tetragonal VNbCrO6 [P42nm, tetragonal] | r²SCAN with spin–orbit coupling | orbital contribution to the Cr magnetic moment with spins oriented along the c axis: -0.027 Bohr magnetons | orbital contribution to the Nb magnetic moment with spins oriented along the c axis: -0.003 Bohr magnetons | orbital contribution to the V magnetic moment with spins oriented along the c axis: -0.022 Bohr magnetons | orbital moment of Cr for a-axis magnetisation: -0.027 Bohr magnetons | orbital moment of Nb for a-axis magnetisation: -0.002 Bohr magnetons | orbital moment of V for a-axis magnetisation: -0.020 Bohr magnetons
rhombohedral VAlF6 [R-3, rhombohedral] | r²SCAN with spin–orbit coupling | orbital contribution to the V magnetic moment with spins oriented along the c axis: -0.027 Bohr magnetons | orbital moment of V for a-axis magnetisation: -0.039 Bohr magnetons
orthorhombic Ni2CoFe3 [Cmmm, orthorhombic] | r²SCAN with spin–orbit coupling | orbital contribution to the Co magnetic moment with spins oriented along the c axis: 0.065 Bohr magnetons | Co orbital magnetic moment (spin quantization axis along b): 0.059 Bohr magnetons
orthorhombic MnMo2B2 [Immm, orthorhombic] | r²SCAN with spin–orbit coupling | orbital moment of Mo for a-axis magnetisation: -0.004 Bohr magnetons | orbital moment of Mn for a-axis magnetisation: 0.038 Bohr magnetons | orbital contribution to the Mo magnetic moment with spins oriented along the c axis: -0.001 Bohr magnetons | orbital contribution to the Mn magnetic moment with spins oriented along the c axis: 0.029 Bohr magnetons
HfMnSb [Pnma] | r²SCAN with spin–orbit coupling | Hf orbital magnetic moment (spin quantization axis along b): -0.001 Bohr magnetons
Mn2VGa [P4/mmm] | r²SCAN with spin–orbit coupling | orbital contribution to the V magnetic moment with spins oriented along the c axis: -0.022 Bohr magnetons | orbital moment of V for a-axis magnetisation: -0.022 Bohr magnetons
orthorhombic MnCu2F8 [Fmm2, orthorhombic] | r²SCAN with spin–orbit coupling | Mn orbital magnetic moment (spin quantization axis along b): -0.020 Bohr magnetons | orbital moment of Mn for a-axis magnetisation: -0.018 Bohr magnetons
tetragonal AuPt4Ni5 [P4/mmm, tetragonal] | r²SCAN with spin–orbit coupling | orbital contribution to the Au magnetic moment with spins oriented along the c axis: 0.009 Bohr magnetons | orbital moment of Au for a-axis magnetisation: 0.021 Bohr magnetons
TiCo4Pt [F-43m] | r²SCAN with spin–orbit coupling | orbital moment of Ti for a-axis magnetisation: -0.008 Bohr magnetons | orbital moment of Co for a-axis magnetisation: 0.046 Bohr magnetons | orbital moment of Pt for a-axis magnetisation: 0.108 Bohr magnetons
cubic SnZnCo2 [Fm-3m, cubic] | r²SCAN with spin–orbit coupling | orbital contribution to the Co magnetic moment with spins oriented along the c axis: 0.038 Bohr magnetons | orbital moment of Co for a-axis magnetisation: 0.047 Bohr magnetons
Cu3CoS4 [P-43m] | r²SCAN with spin–orbit coupling | orbital contribution to the Cu magnetic moment with spins oriented along the c axis: 0.006 Bohr magnetons | orbital contribution to the Co magnetic moment with spins oriented along the c axis: 0.057 Bohr magnetons | orbital contribution to the S magnetic moment with spins oriented along the c axis: 0.003 Bohr magnetons | orbital moment of Cu for a-axis magnetisation: 0.005 Bohr magnetons
orthorhombic RuCo2Mn3As3 [Amm2, orthorhombic] | r²SCAN with spin–orbit coupling | Ru orbital magnetic moment (spin quantization axis along b): -0.012 Bohr magnetons | orbital moment of Co for a-axis magnetisation: 0.029 Bohr magnetons | orbital moment of Ru for a-axis magnetisation: -0.011 Bohr magnetons